First-principles data

C20H12N4S4 (space group P-1, No. 2) by r²SCAN+rVV10 => shortest C–H distance 1.08 Å, shortest C–N distance 1.33 Å, shortest C–S distance 1.77 Å
C6H8N2O4S (space group P21/m, No. 11) by r²SCAN+rVV10 => shortest H–N distance 1.03 Å, shortest H–O distance 1.03 Å, shortest C–H distance 1.07 Å, shortest C–O distance 1.22 Å, shortest C–N distance 1.31 Å, shortest C–S distance 1.73 Å
Ra4PoI5 (space group Immm, No. 71) by r²SCAN+rVV10 => shortest Ra–I distance 3.52 Å, shortest Ra–Po distance 3.57 Å
CsInC2O6 (space group R-3, No. 148) by DFT-r2SCAN => shortest C–O distance 1.29 Å, shortest In–O distance 2.16 Å, shortest Cs–O distance 3.05 Å
C16H12BrN (space group C2, No. 5) by r²SCAN+rVV10 => shortest C–H distance 1.08 Å, shortest C–N distance 1.16 Å, minimum C–C interatomic distance 1.38 Å, shortest C–Br distance 1.90 Å
Li2Co(CO3)2·4H2O (space group C2/c, No. 15) by r²SCAN+U+rVV10 => shortest H–O distance 0.98 Å, shortest C–O distance 1.27 Å, shortest Li–O distance 2.02 Å, shortest Co–O distance 2.06 Å
Pb3CdZr5 (space group P63/mcm, No. 193) by DFT-r2SCAN => shortest Zr–Cd distance 2.91 Å, minimum Zr–Zr interatomic distance 3.00 Å, shortest Zr–Pb distance 3.02 Å
YSi3N5 (space group P212121, No. 19) by DFT-r2SCAN => shortest Si–N distance 1.67 Å, shortest Y–N distance 2.30 Å
Cu2RhHf3 (space group Cmmm, No. 65) by DFT-r2SCAN => shortest Hf–Cu distance 2.78 Å, shortest Hf–Rh distance 2.80 Å
BiPtNi (space group P-3m1, No. 164) by r²SCAN+rVV10 => minimum Ni–Ni interatomic distance 2.35 Å, shortest Ni–Pt distance 2.62 Å, shortest Pt–Bi distance 2.72 Å
InBiK2I6 (space group R3, No. 146) by r²SCAN+rVV10 => shortest Bi–I distance 3.08 Å, shortest In–I distance 3.27 Å, shortest K–I distance 3.49 Å
RbUP2O8 (space group P-3m1, No. 164) by r²SCAN+U => shortest P–O distance 1.48 Å, shortest U–O distance 2.14 Å, shortest Rb–O distance 3.24 Å
Ni4CuLa5Sr5O20 (space group P1, No. 1) by r²SCAN+U => shortest Ni–O distance 1.88 Å, shortest Cu–O distance 1.92 Å, shortest La–O distance 2.37 Å, shortest Sr–O distance 2.45 Å
VPbF5 (space group I4/m, No. 87) by r²SCAN+U => shortest V–F distance 1.87 Å, shortest Pb–F distance 2.34 Å
D019 PtCo3 by DFT-r2SCAN => minimum Co–Co interatomic distance 2.44 Å, shortest Co–Pt distance 2.60 Å
C17H11NO (space group P-1) by r²SCAN+rVV10 => shortest C–H distance 1.08 Å, shortest C–N distance 1.16 Å, shortest C–O distance 1.35 Å, minimum C–C interatomic distance 1.36 Å
Cs8I5Br3 (space group R-3m, No. 166) by r²SCAN+rVV10 => shortest Cs–Br distance 3.66 Å, shortest Cs–I distance 3.76 Å
CrSrCsCl6 (space group P312, No. 149) by r²SCAN+U+rVV10 => shortest Cr–Cl distance 2.37 Å, shortest Sr–Cl distance 2.87 Å, shortest Cs–Cl distance 3.42 Å
Zn2IrTi (space group Pmmn, No. 59) by DFT-r2SCAN => shortest Ti–Ir distance 2.60 Å, minimum Zn–Zn interatomic distance 2.63 Å
Pb3SrCs4F12 (space group Im-3m, No. 229) by DFT-r2SCAN => shortest Sr–F distance 2.39 Å, shortest Pb–F distance 2.41 Å, shortest Cs–F distance 3.41 Å
Al3FeHf (space group Pnma, No. 62) by DFT-r2SCAN => shortest Fe–Al distance 2.36 Å, shortest Hf–Fe distance 2.79 Å
double perovskite MnCoNd2O6 by r²SCAN+U => shortest Mn–O distance 1.91 Å, shortest Co–O distance 2.05 Å, shortest Nd–O distance 2.37 Å
LaYMo2C3 (space group Cm) by DFT-r2SCAN => shortest Mo–C distance 2.02 Å, shortest Y–C distance 2.56 Å, shortest La–C distance 2.58 Å
K3PdH5 (space group P4/mbm) by DFT-r2SCAN => shortest Pd–H distance 1.64 Å, shortest K–H distance 2.69 Å